Computed values

Be1 Te4 Zn3 (space group P-43m, no. 215), temperature: 300 K
functional: r2SCAN+rVV10
lattice heat conductivity: 16 W/(m K)
lattice thermal conductivity κ_pure of isotopically pure material: 17 W/(m K)
lattice thermal conductivity at a grain size of 100 nm: 6.2 W/(m K)
phonon thermal diffusivity Dph: 11 mm²/s
volumetric specific heat at constant volume: 1.45 MJ/(m³ K)
heat-capacity-weighted relative anharmonic linewidth (% of phonon frequency): 0.66

LaCuHf2N4 (space group Cmcm), at 300 K
functional: r²SCAN
lattice heat conductivity: 5.3 W/(m K)
lattice thermal conductivity κ_pure of isotopically pure material: 5.3 W/(m K)
lattice thermal conductivity at a grain size of 100 nm: 3.8 W/(m K)
phonon thermal diffusivity Dph: 2.0 mm²/s
volumetric specific heat at constant volume: 2.64 MJ/(m³ K)
heat-capacity-weighted relative anharmonic linewidth (% of phonon frequency): 2.5

Mo1 S6 Se2 W3 (space group P3m1, no. 156), temperature: 300 K
functional: r2SCAN+rVV10
lattice thermal conductivity κL in the a direction: 130 W/(m K)
b-axis lattice thermal conductivity: 130 W/(m K)
lattice thermal conductivity along the c axis: 0.85 W/(m K)

Al1 S3 Y1 (space group Pnma, no. 62), temperature: 300 K
functional: r²SCAN
lattice heat conductivity: 2.4 W/(m K)
lattice thermal conductivity κ_pure of isotopically pure material: 2.4 W/(m K)
lattice thermal conductivity at a grain size of 100 nm: 2.0 W/(m K)
phonon thermal diffusivity Dph: 1.2 mm²/s
volumetric specific heat at constant volume: 1.93 MJ/(m³ K)
heat-capacity-weighted relative anharmonic linewidth (% of phonon frequency): 2.9